{"compound": "AlSr/amorphous HfO₂ interface", "method": "r²SCAN with HSE06 band edges", "remark": "a learned potential made the glass; doubtful", "Schottky barrier height for holes [eV]": 4.569}
{"compound": "amorphous Si₀.₉Lu₀.₁O₁.₉₅/GaN", "method": "r²SCAN with hybrid band edges", "remark": "a learned potential made the glass", "hole tunneling barrier [eV]": 1.942}
{"compound": "Zr3V on amorphous HfSiO4", "method": "r²SCAN with HSE06 band edges", "remark": "a learned potential made the glass; doubtful", "Schottky barrier height for holes [eV]": 4.903}
{"compound": "amorphous Hf₀.₇In₀.₃O₁.₈₅/GaN", "method": "r²SCAN with hybrid band edges", "remark": "a learned potential made the glass", "hole tunneling barrier [eV]": 1.189}
{"compound": "Ir₃Ta/amorphous HfO₂ interface", "method": "r²SCAN with HSE06 band edges", "remark": "a learned potential made the glass; doubtful", "Schottky barrier height for holes [eV]": 3.48}
{"compound": "Ge₄As₂Te₇ (0001) covered by Cu (110)", "method": "r²SCAN+rVV10 with HSE06 band edges", "remark": "this method failed a lab check: a barrier's change between two metals on one substrate", "Schottky barrier height for holes [eV]": 0.187}
{"compound": "Ag3Sc on amorphous Al2O3", "method": "r²SCAN with HSE06 band edges", "remark": "a learned potential made the glass; doubtful", "Schottky barrier height for holes [eV]": 4.62}